Computed values

Within GFN1-xTB (tight binding), zirconium(IV) sulfide (P21/c, no. 14) is found to have a conventional cell volume (Z = 4) of 253.1 Å³.
Within r2SCAN+D4, Al3NP2 (P63mc, no. 186) is found to have a conventional cell volume (12 atoms) of 199.9 Å³.
Within DFT-PBEsol, TaVO5 (P2/m, no. 10) is found to have a conventional cell volume (Z = 2) of 156.0 Å³.
Within DFT-r2SCAN, NbWTi2O8 (Cm, no. 8) is found to have a conventional cell volume of 298.0 Å³ and a number of formula units Z of 2.
Within DFT-r2SCAN, LiCa3OsO6 (R-3c, no. 167) is found to have a conventional cell volume (hexagonal axes, Z = 6) of 797.3 Å³.
Bi2AsS2 (C2/m, no. 12) was studied in r2SCAN+D4, where its conventional cell volume (20 atoms) equals 518.0 Å³ and its volume per atom equals 25.90 Å³.
Within HSE06+D3, Li2PdCl6 (Pnnm, no. 58) is found to have a conventional cell volume (Z = 2) of 359.1 Å³ and a volume per atom of 19.95 Å³.
caesium metavanadate (Pbcm, no. 57) was studied in optB88-vdW, where its conventional cell volume equals 382.2 Å³ and its number of atoms in the cell equals 20.
Within DFT-HSE06, Ag4Pt5 (I4/mmm, no. 139) is found to have a conventional cell volume of 289.5 Å³ and a number of atoms in the cell of 18.
Within DFT-r2SCAN, Ge3N4 (P-3m1) is found to have a conventional cell volume (7 atoms) of 78.61 Å³.
TlTa2S4 (Imm2, no. 44) was studied in r2SCAN+rVV10, where its conventional cell volume equals 311.8 Å³ and its number of formula units Z equals 2.
Within PET-OMat-S (machine-learned potential), LiPF6 (R-3) is found to have a conventional cell volume (hexagonal axes, Z = 3) of 281.0 Å³ and a volume per atom of 11.71 Å³.